Computed values

Compound	Space group	Method	Result
BiPdO2Br	I4mm	r²SCAN+rVV10	unit cell volume (Z = 2) 177.6 Å³; volume per atom 17.76 Å³
magnesium orthosilicate (Mg2SiO4)	P-3m1	DFT (PBEsol)	unit cell volume (Z = 2) 146.7 Å³
Ag2HgGeS4	Pc	hybrid DFT (HSE06)	unit cell volume 374.9 Å³; number of formula units Z 2
Ge5C	Imm2	PET-OMat-S (machine-learned potential)	unit cell volume (12 atoms) 231.1 Å³
Pd5NiTe6	P-3m1	DFT-LDA	unit cell volume (12 atoms) 241.0 Å³
Mg2Cd3S4Te	I-4m2	DFT (r2SCAN)	unit cell volume 519.5 Å³; number of formula units Z 2
Ba2Sr2Bi2Se	I4/mmm	r²SCAN+rVV10	unit cell volume 584.9 Å³; number of formula units Z 2; volume per atom 41.78 Å³
InCrF5	C2/c	r²SCAN+U+rVV10	unit cell volume (28 atoms) 401.5 Å³
Ga3AlPAs3	Pmm2	GFN1-xTB (tight binding)	unit cell volume 184.8 Å³; number of atoms in the cell 8
tungstenite (tungsten disulphide)	P63/mmc	DFT-LDA	unit cell volume (Z = 2) 102.5 Å³; volume per atom 17.08 Å³
TiW2AgAl5	Fmm2	DFT (PBEsol)	unit cell volume 554.1 Å³; number of atoms in the cell 36; volume per atom 15.39 Å³
NaSrSbI2	P4/nmm	r²SCAN+rVV10	unit cell volume 334.0 Å³; number of atoms in the cell 10; volume per atom 33.40 Å³
GaAl2N3	P3m1	PBE+D3	unit cell volume (Z = 1) 65.24 Å³; volume per atom 10.87 Å³
Na2SrGeI6	R3	PET-OMat-S (machine-learned potential)	unit cell volume (hexagonal axes, 30 atoms) 1223 Å³
Hg6(B3O6)(AsO4)	R3	DFT (PBEsol)	unit cell volume (hexagonal axes, 60 atoms) 1028 Å³; volume per atom 17.13 Å³
AuScS2	P63/mmc	r²SCAN+rVV10	unit cell volume 179.0 Å³; number of formula units Z 2
Mg2Ga2PN5	Cmc21	r²SCAN+rVV10	unit cell volume (Z = 4) 443.6 Å³
K2Pu2TiS6	C2/m	r²SCAN+rVV10	unit cell volume 581.9 Å³; number of formula units Z 2
Cd3SSeTe	Imm2	r²SCAN+D4	unit cell volume (Z = 2) 351.8 Å³; volume per atom 29.32 Å³
Cs2TlAgBr6	Fm-3m	MS2	unit cell volume 1375 Å³; number of formula units Z 4; volume per atom 34.38 Å³
ZrZnInGa	Pmmm	DFT (r2SCAN)	unit cell volume 73.08 Å³; number of atoms in the cell 4
V2NiPt3Si6	Fmm2	DFT (r2SCAN)	unit cell volume (Z = 4) 736.5 Å³
Ag9In2Bi	P4/mmm	DFT (r2SCAN)	unit cell volume (12 atoms) 228.6 Å³; volume per atom 19.05 Å³
La2ZrScGe2	Immm	DFT (r2SCAN)	unit cell volume 309.1 Å³; number of atoms in the cell 12